DD-RSH-CAM gives triclinic C7H7BrN2S [P-1] a theoretical min. direct gap of 6.118 eV.